a-Ge49Se51 (at.%)
functional: r2SCAN+rVV10
remark: a learned potential made the glass; this method failed its lab check; its conductivities tend to be low
vibrational thermal conductivity at 600 K in the Allen–Feldman model: 0.204 W/(m K)

monoclinic K3Ag(SCN)4 [No. 14]
functional: r2SCAN
average QTAIM charge of K: 0.87 e
average QTAIM charge of Ag: 0.44 e
average QTAIM charge of C: 0.56 e
average QTAIM charge of N: -1.41 e
average QTAIM charge of S: 0.09 e

Sn3Ru gate on ZrO2
functional: r2SCAN
remark: a learned potential made the glass; this method failed a lab check: effective work function on HfO₂
effective work function of the metal on the dielectric: 4.266 eV

2H-WSe2 [No. 194], In(W)
functional: r2SCAN+rVV10 with HSE06 band edges
remark: further charges may be stable
ε(−/0) − Ev: 0.62 eV
Ec − ε(−/0): 0.88 eV

orthorhombic Mg3Se2S [No. 71]
functional: r2SCAN
high-frequency dielectric constant: 5.47
ionic dielectric constant: 11.7
refractive index: 2.34
optical anisotropy Δn: 0.003
electronic zero-frequency reflectivity R(0): 0.161
electronic polarizability αe: 16.7 Å³ per formula unit

orthorhombic Mo2Ir3B5 [No. 44], 193Ir Mössbauer parameters
functional: r2SCAN
average isomer shift relative to Ir metal: 0.16 mm/s

triclinic C11H15CuN3O5 [No. 2]
functional: r2SCAN+rVV10
dNN(H–O): 0.99 Å
dNN(N–H): 1.01 Å
dNN(H–C): 1.08 Å
dNN(C–O): 1.24 Å
dNN(N–C): 1.29 Å
closest C–C contact distance: 1.38 Å

AlAs1−xSbx (x = 0.625)/InAs1−xPx (x = 0.5) interface on a (001) GaSb substrate
functional: HSE06 with spin–orbit coupling
conduction band offset (second layer relative to the first layer): -0.903 eV
valence band offset (first layer relative to the second layer): 0.187 eV
computed band gap Eg of the first layer: 1.326 eV
computed band gap Eg of the second layer: 0.610 eV

monoclinic Li4CrSi5N10 [No. 8]
functional: HSE06
computed minimum vertical gap between the valence and conduction bands: 2.51 eV

CuGa2AsTe2 [I-4m2], As on Te's site, in the growth that favours it most
functional: r2SCAN+rVV10 with HSE06 band edges
E_form at the VBM (q = 0): 0.64 eV
E_form at the VBM (q = -1): 0.67 eV

tetragonal TiCo6Al [No. 123]
functional: r2SCAN
imaginary part of the interband dielectric function at 3 eV: 17
imaginary part of the interband dielectric function at 5 eV: 8.0

hexagonal Zr6NiTe2 [No. 189]
functional: r2SCAN
bulk modulus K: 121 GPa

triclinic As2OS2 [No. 1], freestanding sheet, 1 monolayer
functional: r2SCAN+D3(BJ)
surface ionization potential: 5.81 eV

hexagonal Hf2Mn3Fe (10-10) surface [No. 194], 12.5 Å thick
functional: r2SCAN
γ_surf: 1.97 J/m^2

monoclinic Cs12Hg11SnSb12Se36 (001) surface [No. 8]
functional: r2SCAN
γ_surf: 0.21 J/m^2

hexagonal NiZn2Ga [No. 194]
functional: r2SCAN
bulk modulus K: 123 GPa